First-principles data

Crystal & Symmetry & Functional & Result \\
\hline
tetragonal PbLaN & P4/nmm & SevenNet-0 (machine-learned potential) & unit cell volume (Z = 2) 167.7 Å³ \\
InRu2P & Cmcm & DFT (PBEsol) & unit cell volume 240.8 Å³; number of atoms in the cell 16; volume per atom 15.05 Å³ \\
rhombohedral Mg$_2$AlGa$_3$O$_8$ & R-3m & SevenNet-l3i5 (machine-learned potential) & unit cell volume (hexagonal axes, 42 atoms) 442.4 Å³ \\
In6As3SbP2 & P31m & DFT (r2SCAN) & unit cell volume (Z = 1) 342.2 Å³ \\
C8H8Br2N4O2Re & C2/c & r2SCAN+rVV10 & unit cell volume (Z = 4) 1274 Å³ \\
trigonal GaGeSb & P-3m1 & r2SCAN+rVV10 & unit cell volume (Z = 2) 159.8 Å³ \\
orthorhombic Pb$_2$I$_3$Br & Pmn2$_1$ & r2SCAN+rVV10 & unit cell volume 433.8 Å³; number of atoms in the cell 12; volume per atom 36.15 Å³ \\
tetragonal TiCu$_2$Sn & P4/mmm & vdW-DF-cx & unit cell volume (4 atoms) 60.26 Å³; volume per atom 15.07 Å³ \\
hexagonal NpIrSn & P-62m & DFT (PBEsol) & unit cell volume (9 atoms) 183.4 Å³; volume per atom 20.38 Å³ \\
Cs4SnPb3Br12 & Im-3m & MACE-MPA-0 (machine-learned potential) & unit cell volume 1717 Å³; number of atoms in the cell 40 \\
TiCrAlC & P63mc & DFT (r2SCAN) & unit cell volume (8 atoms) 99.92 Å³ \\
rhombohedral MgZnSe$_2$ & R3m & DFT (PBE) & unit cell volume (hexagonal axes) 302.3 Å³; number of formula units Z 3 \\